DFT results

[r2SCAN meta-GGA] PtGa with 1/12 of the Ga sublattice occupied by Sb: relative volume change upon formation from the pure elements = -14.1 %, formation energy = -0.608 eV/atom, energy relative to the lowest-energy decomposition products = 0.052 eV/atom
[r2SCAN meta-GGA] Ni2In3 with 4/12 of the In sublattice occupied by Sn: relative volume change upon formation from the pure elements = -12.35 %, formation energy = -0.2008 eV/atom, energy relative to the lowest-energy decomposition products = 0.0259 eV/atom
[r2SCAN meta-GGA] stoichiometric CuBi: relative volume change upon formation from the pure elements = -6.84 %, formation energy = 16.32 kJ/mol, energy relative to the lowest-energy decomposition products = 16.4 kJ/mol, Young's modulus (Y) = 28.6 GPa, K = 36 GPa, shear modulus G = 10 GPa
[r2SCAN meta-GGA] AuAl2 with Pd on 1 of 7 Au sites and Bi on 6 of 14 Al sites (remark: it fails the test of stability): relative volume change upon formation from the pure elements = 4.18 %, formation energy = -0.211 eV/atom, energy relative to the lowest-energy decomposition products = 0.13 eV/atom
[r2SCAN meta-GGA] stoichiometric CoSb2: relative volume change upon formation from the pure elements = -18.42 %, formation energy = -29.01 kJ/mol, energy relative to the lowest-energy decomposition products = 9.48 kJ/mol, Young's modulus (Y) = 177.600 GPa, K = 107.0 GPa, shear modulus G = 72.6 GPa
[r2SCAN meta-GGA] CuSn with Ag on 5 of 10 Cu sites: relative volume change upon formation from the pure elements = -0.459 %, formation energy = -0.0110 eV/atom, energy relative to the lowest-energy decomposition products = 0.020 eV/atom
[r2SCAN meta-GGA] stoichiometric Au7In3: relative volume change upon formation from the pure elements = -4.80 %, formation energy = -163.8 kJ/mol, energy relative to the lowest-energy decomposition products = -3.4 kJ/mol
[r2SCAN meta-GGA] AuSn4 with 1/4 of the Au sublattice occupied by Pd and 5/16 of the Sn sublattice by Pb: relative volume change upon formation from the pure elements = 0.33 %, formation energy = -0.1060 eV/atom, energy relative to the lowest-energy decomposition products = 0.0340 eV/atom
[r2SCAN meta-GGA] Au5Sn with Fe on 2 of 20 Au sites and In on 2 of 4 Sn sites: relative volume change upon formation from the pure elements = -3.81 %, formation energy = -0.0186 eV/atom, energy relative to the lowest-energy decomposition products = 0.0611 eV/atom
[r2SCAN meta-GGA] NiZn with 1/10 of the Ni sublattice occupied by Co and 5/10 of the Zn sublattice by Al: relative volume change upon formation from the pure elements = -9.20 %, formation energy = -0.4458 eV/atom, energy relative to the lowest-energy decomposition products = 0.0058 eV/atom
[r2SCAN meta-GGA] PdSn2 with Cu on 2 of 8 Pd sites: relative volume change upon formation from the pure elements = -5.65 %, formation energy = -0.3054 eV/atom, energy relative to the lowest-energy decomposition products = 0.0177 eV/atom
[r2SCAN meta-GGA] Au7In3 with 2/18 of the In sublattice occupied by Pb (remark: it fails the test of stability): relative volume change upon formation from the pure elements = -4.03 %, formation energy = -0.1495 eV/atom, energy relative to the lowest-energy decomposition products = 0.0077 eV/atom
[r2SCAN meta-GGA] AgAl with Ga on 3 of 10 Al sites: relative volume change upon formation from the pure elements = -2.55 %, formation energy = -0.00528 eV/atom, energy relative to the lowest-energy decomposition products = 0.013 eV/atom
[r2SCAN meta-GGA] stoichiometric Ni2Ga3: relative volume change upon formation from the pure elements = -13.6 %, formation energy = -206.0 kJ/mol, energy relative to the lowest-energy decomposition products = -20.0 kJ/mol, Young's modulus (Y) = 196 GPa, K = 144 GPa, shear modulus G = 77 GPa
[r2SCAN meta-GGA] Ni3Sn4 with 2/9 of the Ni sublattice occupied by Pd and 2/12 of the Sn sublattice by Al (remark: it fails the test of stability): relative volume change upon formation from the pure elements = -9.21 %, formation energy = -0.326 eV/atom, energy relative to the lowest-energy decomposition products = 0.056 eV/atom
[r2SCAN meta-GGA] Cu9Al4 with 18/36 of the Cu sublattice occupied by Ag and 5/16 of the Al sublattice by Zn: relative volume change upon formation from the pure elements = -1.98 %, formation energy = -0.0853 eV/atom, energy relative to the lowest-energy decomposition products = 0.051 eV/atom
[r2SCAN meta-GGA] Pt2In3 with 2/8 of the Pt sublattice occupied by Ni: relative volume change upon formation from the pure elements = -8.69 %, formation energy = -0.4970 eV/atom, energy relative to the lowest-energy decomposition products = 0.0503 eV/atom
[r2SCAN meta-GGA] Ni3Sn2 with 1/12 of the Ni sublattice occupied by Cu: relative volume change upon formation from the pure elements = -13.9 %, formation energy = -0.251 eV/atom, energy relative to the lowest-energy decomposition products = 0.0031 eV/atom
[r2SCAN meta-GGA] stoichiometric Pd2Sb: relative volume change upon formation from the pure elements = -14.1 %, formation energy = -131.7 kJ/mol, energy relative to the lowest-energy decomposition products = -0.39 kJ/mol, Young's modulus (Y) = 115 GPa, K = 137 GPa, shear modulus G = 42 GPa
[r2SCAN meta-GGA] Ni5Ga3 with 2/15 of the Ni sublattice occupied by Zn: relative volume change upon formation from the pure elements = -16.6 %, formation energy = -0.344 eV/atom, energy relative to the lowest-energy decomposition products = 0.021 eV/atom
[r2SCAN meta-GGA] Ag2Ga with Pd on 4 of 18 Ag sites: relative volume change upon formation from the pure elements = -7.91 %, formation energy = -0.181 eV/atom, energy relative to the lowest-energy decomposition products = 0.026 eV/atom
[r2SCAN meta-GGA] Au3In with 3/6 of the In sublattice occupied by Sn: relative volume change upon formation from the pure elements = -5.99 %, formation energy = -0.0866 eV/atom, energy relative to the lowest-energy decomposition products = 0.033 eV/atom
[r2SCAN meta-GGA] stoichiometric CuAl: relative volume change upon formation from the pure elements = 0.0821 %, formation energy = -46.0 kJ/mol, energy relative to the lowest-energy decomposition products = -6.4 kJ/mol, Young's modulus (Y) = 196 GPa, K = 127 GPa, shear modulus G = 79 GPa
[r2SCAN meta-GGA] stoichiometric Pt7Sb: relative volume change upon formation from the pure elements = -8.23 %, formation energy = -76.00 kJ/mol, energy relative to the lowest-energy decomposition products = 15.2 kJ/mol